DFT (r2SCAN) predicts that NaNbS2 [P63/mmc] has a Na-projected ⟨ωph⟩ of 187 1/cm, a Nb-projected ⟨ωph⟩ of 217 1/cm and a S-projected ⟨ωph⟩ of 292 1/cm.
DFT (r2SCAN) predicts that FLaS [No. 194] has a La-projected ⟨ωph⟩ of 121 1/cm, a S-projected ⟨ωph⟩ of 201 1/cm and a F-projected ⟨ωph⟩ of 278 1/cm.
r2SCAN+rVV10 predicts that Ba2ScGaSe5 [Cmc21] has a Ba-projected ⟨ωph⟩ of 89 1/cm, a Sc-projected ⟨ωph⟩ of 194 1/cm, a Ga-projected ⟨ωph⟩ of 168 1/cm and a Se-projected ⟨ωph⟩ of 133 1/cm.
DFT (r2SCAN) predicts that 6H-perovskite Ba₃Ir₂O₉Zn has a centroid of the phonon DOS of 281 1/cm, a ΘD from the first moment of the phonon DOS of 539 K, a largest phonon band gap of 57 1/cm, a zero-point energy correction of 52.3 meV/atom and a mass-specific isochoric heat capacity at 298 K of 0.310 J/(g K).
DFT (r2SCAN) predicts that Cd₂GeP₄Si [No. 82] has a Cd-projected ⟨ωph⟩ of 100 1/cm, a Ge-projected ⟨ωph⟩ of 192 1/cm, a Si-projected ⟨ωph⟩ of 348 1/cm and a P-projected ⟨ωph⟩ of 300 1/cm.
r2SCAN+rVV10 predicts that Cu₃STaTe₃ [No. 160] has a Cu-projected ⟨ωph⟩ of 135 1/cm, a Ta-projected ⟨ωph⟩ of 151 1/cm, a Te-projected ⟨ωph⟩ of 124 1/cm and a S-projected ⟨ωph⟩ of 275 1/cm.
r2SCAN+rVV10 gives La2Hf2O5Te2 [I4/mmm] a La-projected ⟨ωph⟩ of 132 1/cm, a Hf-projected ⟨ωph⟩ of 162 1/cm, an O-projected ⟨ωph⟩ of 393 1/cm and a Te-projected ⟨ωph⟩ of 111 1/cm.
DFT (r2SCAN) gives Zr4Pd2N [Fd-3m] a Zr-projected ⟨ωph⟩ of 165 1/cm, a Pd-projected ⟨ωph⟩ of 113 1/cm and a N-projected ⟨ωph⟩ of 429 1/cm.